crystal, symmetry, functional, result
Mg3In, R-3m, r²SCAN, interband part of Im ε(ω) at a photon energy of 3 eV 5.5; interband part of Im ε(ω) at a photon energy of 5 eV 1.0
intermetallic Sc₄Pt₅Al, No. 123, r²SCAN, interband part of Im ε(ω) at a photon energy of 3 eV 3.9; interband part of Im ε(ω) at a photon energy of 5 eV 16
lithium tantalum hydride (LiTaH₄), No. 123, r²SCAN, interband part of Im ε(ω) at a photon energy of 3 eV 6.1; interband part of Im ε(ω) at a photon energy of 5 eV 6.8
BaPd4P2, Cmmm, r²SCAN, interband part of Im ε(ω) at a photon energy of 0.5 eV 54; interband part of Im ε(ω) at a photon energy of 0.75 eV 31; interband part of Im ε(ω) at a photon energy of 1 eV 24; interband part of Im ε(ω) at a photon energy of 1.25 eV 16; interband part of Im ε(ω) at a photon energy of 1.5 eV 12; interband part of Im ε(ω) at a photon energy of 2 eV 12